DFT results

With r2SCAN+rVV10, we obtain for C3La3Th2 (space group R-3m, No. 166) a conventional cell volume (hexagonal axes, Z = 3) of 600.2 Å³.
With r2SCAN meta-GGA, we obtain for AgHg2InSe4 (space group Fmm2, No. 42) a cell volume V of 923.9 Å³, a number of formula units Z of 4 and a volume per atom of 28.87 Å³.
Calculations on V3In (space group P4/mmm) with DFT (PBEsol) yield a conventional cell volume (4 atoms) of 59.31 Å³.
Calculations on Ca2Li5Al2 (space group P4/mmm) with optPBE-vdW yield a volume of the conventional unit cell of 207.2 Å³ and a number of atoms in the cell of 9.